Computed values

Compound, Symmetry, System, Theory, Remark, Result
CdZn3S3Se, P3m1, "neutral vacancy on the Cd sublattice, 32 atoms per supercell", DFT (LDA), "doubtful: the moment doesn't fit the electron count, so bands are partly filled on this k-mesh", net spin moment of the cell 0.740 μB; largest spin moment on one atom 0.137 μB
two-layer pseudowollastonite (monocalcium silicate), -, "Si-site Bi (site 1 of 2), sublattice concentration 1/6", AK13, -, net spin moment of the cell 1 μB; largest spin moment on one atom 0.372 μB
Mn2RuZnN, P4/mmm, "In substituting for Zn, 1 in 8", HISS, -, net spin moment of the cell 4.163 μB; largest spin moment on one atom 3.542 μB
Fe2CoPt9, P4/mmm, "neutral Co vacancy, 48-atom cell", BEEF-vdW, not the ground state; doubtful, net spin moment of the cell 43.36 μB
cubic CdO2, Pa-3, "neutral Cd vacancy, 24-atom cell", DFT (PBEsol), "doubtful: the moment doesn't fit the electron count, so bands are partly filled on this k-mesh", net spin moment of the cell 1.482 μB; largest spin moment on one atom 0.085 μB
MgCdIn4O8, R3m, "neutral Mg antisite on the In site (6-fold site), 28 atoms per supercell", DFT (r2SCAN), -, net spin moment of the cell 1 μB; largest spin moment on one atom 0.241 μB
Mg2SiO4, Fd-3m, "Au substituting for Si, 1 in 8", mBJ, -, net spin moment of the cell 3 μB; largest spin moment on one atom 1.041 μB
US2O9, P-1, "neutral Cu interstitial, 24 atoms per supercell", DFT (r2SCAN), -, net spin moment of the cell 1 μB; largest spin moment on one atom 0.584 μB
double perovskite Sr2CaMoO6, -, "Sr-site K, sublattice concentration 1/8", DFT (r2SCAN), -, net spin moment of the cell 1 μB; largest spin moment on one atom 0.586 μB
Rb3ZnH5, I4/mcm, "Zn-site Sb, sublattice concentration 1/4", vdW-DF-C09, -, net spin moment of the cell 1 μB; largest spin moment on one atom 0.356 μB
gallium orthoniobate, C2/m, "Ga-site Pb, sublattice concentration 1/6", DFT (PBEsol), -, net spin moment of the cell 1 μB; largest spin moment on one atom 0.175 μB
YGe2NbO8, I-4m2, "Ge-site Fe (site 1 of 2), sublattice concentration 1/6", DFT (r2SCAN), doubtful, net spin moment of the cell 4 μB
pyrochlore indium pyrosilicate, -, "O-site As (4-fold site), sublattice concentration 1/28", r²SCANh, -, net spin moment of the cell 1 μB; largest spin moment on one atom 0.220 μB
α-BiSeO3Cl, -, "Se-site Al, sublattice concentration 1/4", DFT (r2SCAN), -, net spin moment of the cell 1 μB; largest spin moment on one atom 0.259 μB
WMo3S4Te4, P-6m2, "S-site Bi (next to 3 Mo), sublattice concentration 1/16", r²SCAN+rVV10, doubtful, net spin moment of the cell 0.215 μB; largest spin moment on one atom 0.044 μB
rock-salt lead(II) telluride, -, "neutral vacancy on the Pb sublattice, 32 atoms per supercell", DFT (r2SCAN), "doubtful: the moment doesn't fit the electron count, so bands are partly filled on this k-mesh", net spin moment of the cell 0.977 μB; largest spin moment on one atom 0.082 μB
Cd4Zn2S5Se, P3m1, "neutral Cd vacancy (site 4 of 4), 36-atom cell", DFT (LDA), doubtful, net spin moment of the cell 0.000 μB
scandium sesquiselenide, R-3, "Sc-site Sn (site 3 of 3), sublattice concentration 1/16", DFT (PBEsol), doubtful, net spin moment of the cell 0.483 μB; largest spin moment on one atom 0.078 μB
elemental iron, Fm-3m, -, hybrid DFT (HSE06), doubtful, net spin moment of the cell 76.11 μB
KNa2YCl6, R3, "Cl-site Se (site 1 of 2), sublattice concentration 1/18", DFT (r2SCAN), -, net spin moment of the cell 1 μB; largest spin moment on one atom 0.707 μB
Ba3OS2, P-3m1, "neutral vacancy on the S sublattice, 24 atoms per supercell", DFT (PBEsol), "doubtful: the moment doesn't fit the electron count, so bands are partly filled on this k-mesh", net spin moment of the cell 1.111 μB; largest spin moment on one atom 0.020 μB
MgHgZn2S4, I-42m, "Hg-site Cu, sublattice concentration 1/4", AM05, doubtful, net spin moment of the cell 0.402 μB; largest spin moment on one atom 0.146 μB
CdZn2O3, Pm, "Fe substituting for Zn (site 2 of 4), 1 in 8", DFT (r2SCAN), "doubtful: the moment doesn't fit the electron count, so bands are partly filled on this k-mesh", net spin moment of the cell 4.562 μB; largest spin moment on one atom 3.687 μB
gamma′-Ni3Al, Pm-3m, "Pb substituting for Ni, 8.33% Pb", SCAN+rVV10, -, net spin moment of the cell 0.000 μB; largest spin moment on one atom 0.000 μB